Computed values

Ge2 O7 Y2 (space group C2/m) / r²SCAN / enthalpy of formation -2.8 eV/atom
F6 Mo1 Sr1 (space group C2/m), +0.75% (100) biaxial strain / r²SCAN (remark: doubtful: it relaxed to a cell whose proportions differ from the given one's by over 8%) / net magnetic moment μ 0.2 Bohr magnetons per atom
stannite-type Cu2ZnSiSe4, with the lattice vectors of Cu2ZnGeSe4 / GGA-PBEsol / mean NN distance 2.373 Å / average distance from the Si site to its 4 nearest neighbors 2.337 Å
C10H8N2S2 (space group C2221) / r2SCAN+rVV10 shifted to the HSE06 gap / zero-frequency electronic refractive index 1.90 / high-frequency dielectric constant ε_∞ 3.59 / optical constant n at 589 nm 1.95 / static electronic birefringence 0.147 / double refraction for 589 nm light 0.154 / Abbe's number 21
Ge2 Se1 Te1 (space group P4/mmm), -1% [110] uniaxial strain / r2SCAN+rVV10 / average transverse strain -0.009 %
Cl2 F1 In1 Mn1 (space group P4/mmm) / HSE / calculated E_gap 2.5 eV
Ge1 Mg1 N2 (space group I-42d) / WC / harmonic mean of the directional hole effective masses 0.506 m_e
As2 S4 Sn3 Te2 (space group R-3m) / r2SCAN+SOC (remark: The undoped crystal's own electrons and holes change the coefficient by 10 μV/K or more up to 10¹⁸ per cm³ at 300 K, up to 10¹⁹ at 600 K and up to 10²⁰ at 900 K, and the second set's often at heavier doping and lower temperature too. Those values hang on the gap, and on giving electrons and holes the same relaxation time. r2SCAN usually makes a gap too narrow. HSE06 gives these bands a gap of 0.18 eV) / Seebeck coefficient at zero doping and 300 K with 1/τ(E) ∝ DOS(E) -129 uV/K / Seebeck coefficient at zero doping and 600 K with 1/τ(E) ∝ DOS(E) -58 uV/K / Seebeck coefficient at zero doping and 900 K with 1/τ(E) ∝ DOS(E) -41 uV/K
F6 In1 Na1 Sn1 (space group P312) / GGA-PBEsol / min. optical phonon freq. at Γ (imag. as negative) 51.13 cm-1 / mean electronic dielectric constant ε_∞ 2.551 / long-wavelength index of refraction (isotropic average) 1.597 / birefringence (n_e − n_o) 0.028
Al2 C2 Nb1 Zr3 (space group P3m1), -1% (0001) biaxial strain / HSE / calculated E_gap 0.0 eV
Al2 Bi1 S4 (space group P4/nnc) / r²SCAN / energy offset between the first and second valence bands 0.00 eV
Sc2TaC2 (space group C2/c), -2% biaxial strain in the (001) plane / r2SCAN+SOC / cell volume per atom 14 A^3/atom